Calculated properties

Formula & Space group & Functional & Result \\
\hline
orthorhombic TiSi & Cmmm & GGA-PBEsol & unit cell volume (Z = 2) 56.43 Å³ \\
tetragonal TaMoCo$_{6}$ & P4/mmm & vdW-DF3-opt2 & unit cell volume (Z = 1) 91.57 Å³; volume per atom 11.45 Å³ \\
trigonal Ba$_{3}$Au$_{2}$Zn$_{2}$As$_{4}$ & P$\bar{3}$m1 & r2SCAN+rVV10 & unit cell volume (11 atoms) 284.2 Å³; volume per atom 25.84 Å³ \\
tetragonal TiPd$_{2}$ & I4/mmm & TPSS & unit cell volume 91.07 Å³; number of formula units Z 2; volume per atom 15.18 Å³ \\
orthorhombic GeSi$_{2}$O$_{6}$ & C222 & MACE-MPA-0 (machine-learned potential) & unit cell volume 267.0 Å³; number of formula units Z 2 \\
Mo3Ge2Si4 & C222 & SevenNet-l3i5 (machine-learned potential) & unit cell volume 256.8 Å³; number of formula units Z 2; volume per atom 14.27 Å³ \\
orthorhombic Th$_{5}$Ni$_{6}$ & Cmmm & r2SCAN meta-GGA & unit cell volume (22 atoms) 454.7 Å³; volume per atom 20.67 Å³ \\
β-Lu$_{2}$Si$_{2}$O$_{7}$ & - & SevenNet-l3i5 (machine-learned potential) & unit cell volume 279.4 Å³; number of atoms in the cell 22 \\